HSE06 hybrid DFT gives Ba5BiMo4O8F21 (P1) a computed bandgap energy of 4.7 eV.
DD-r²SCANH with spin-orbit coupling predicts that the lithium lutetium oxide Li₁₀Lu₁₀O₁₉ (Imm2) has a computed bandgap energy of 2.5 eV.
HSE06 hybrid DFT predicts that a (101̄1) slab of scandium silver carbide Sc₂Ag₂C (R3̄m) (11.2 Å thick film) has a computed bandgap energy of 0.0 eV.
HSE06 hybrid DFT predicts that InAl₅SbAs₅ (Pmm2) has a computed bandgap energy of 1.2 eV.
r2SCAN meta-GGA predicts that intermetallic Sr₂PdIn₆ (P3̄m1) has a computed bandgap energy of 0.0 eV.
When GeTe (amorphous) is measured, the optical gap is 0.7 eV (298 K, Tauc gap). HSE06 hybrid DFT gives GeTe (Cmc21) a computed bandgap energy of 0.9 eV.
DD-RSH-CAM gives CBrN (Pmmn) a computed bandgap energy of 8.9 eV.
GW (G0W0@HSE06) predicts that intermetallic Hf₂Ni₂GaBi (P4̄m2) (in the Hf₂Pt₂GaBi lattice) has a computed bandgap energy of 0.5 eV.